Compound & Symmetry & Method & Result \\
\hline
Al5In3P2As2Sb4 & Cm & PET-OMat-S+D3(BJ) (machine-learned potential) & volume of the unit cell 864.0 Å³; number of atoms in the cell 32; volume per atom 27.00 Å³ \\
Hg4SSeTe2 & P3m1, no. 156 & Stillinger-Weber (force field) & volume of the unit cell 478.7 Å³; number of formula units Z 2 \\
Cs2SrCaI2Br4 & I4/mmm & MACE-MPA-0 (machine-learned potential) & volume of the unit cell (20 atoms) 881.1 Å³ \\
CaLaAsSe & R3m, No. 160 & PET-OMAD-S (machine-learned potential) & volume of the unit cell (hexagonal axes) 330.4 Å³; number of atoms in the cell 12 \\
B1 HfC & - & WC & volume of the unit cell (Z = 4) 98.58 Å³ \\
antifluorite Be$_{2}$B & - & DFT (PBE) & volume of the unit cell 95.40 Å³; number of formula units Z 4; volume per atom 7.950 Å³ \\
TiNb3S6 & P6322 & r2SCAN+rVV10 & volume of the unit cell (20 atoms) 359.4 Å³ \\
ordered SrHf$_{0.5}$Zr$_{0.5}$O$_{3}$ & I4/m, No. 87 & PW91 & volume of the unit cell (20 atoms) 282.2 Å³; volume per atom 14.11 Å³ \\